Computed values

Al1 Pt1 Rh1 Ti1 (I-4m2) by DFT (r2SCAN) => wavelength (dip in reflectance) 720 nm, reflectance (dip in reflectance) 48 %
ZrPd5Al4 (P4/mmm) by DFT (r2SCAN) => wavelength (dip in reflectance) 440 nm, reflectance (dip in reflectance) 26 %
CaIr (P63/mmc) by DFT (r2SCAN) => wavelength (dip in reflectance) 660 nm, reflectance (dip in reflectance) 36 %
Ge3 Ta3 Ti2 (P63/mcm) by DFT (r2SCAN) => wavelength (dip in reflectance) 390 nm, reflectance (dip in reflectance) 41 %
Ag5 La1 Sr4 (P4/mmm) by DFT (r2SCAN) => wavelength (dip in reflectance) 610 nm, reflectance (dip in reflectance) 39 %
Pd1 Sb1 Se1 (P213) by DFT (r2SCAN) => wavelength (dip in reflectance) 480 nm, reflectance (dip in reflectance) 43 %
ReBe22 (Fd-3m) by DFT (r2SCAN) => wavelength (dip in reflectance) 580 nm, reflectance (dip in reflectance) 51 %
Cu1 La1 Ru1 Y1 (F-43m) by DFT (r2SCAN) => wavelength (dip in reflectance) 430 nm, reflectance (dip in reflectance) 42 %
MnBe12 (I4/mmm) by DFT (r2SCAN) => wavelength (dip in reflectance) 540 nm, reflectance (dip in reflectance) 46 %
Ag5 Ga2 Mg1 (I4/mmm) by DFT (r2SCAN) => wavelength (dip in reflectance) 440 nm, reflectance (dip in reflectance) 58 %
Ba3Mn2ScO9 (P-3m1) by r2SCAN+U => wavelength (dip in reflectance) 430 nm, reflectance (dip in reflectance) 16 %
Al2 Pt1 Zn1 (Cmcm) by DFT (r2SCAN) => wavelength (dip in reflectance) 520 nm, reflectance (dip in reflectance) 51 %
Au12 Ga1 Mg3 (P4/mmm) by DFT (r2SCAN) => wavelength (dip in reflectance) 470 nm, reflectance (dip in reflectance) 53 %
Co1 Mn1 Zn1 (I4mm) by DFT (r2SCAN) => wavelength (dip in reflectance) 670 nm, reflectance (dip in reflectance) 42 %
As1 P1 Se2 Y4 (P2/m) by DFT (r2SCAN) => wavelength (dip in reflectance) 660 nm, reflectance (dip in reflectance) 7 %
Ag1 Ga2 Mg6 (C2/m) by DFT (r2SCAN) => wavelength (dip in reflectance) 630 nm, reflectance (dip in reflectance) 80 %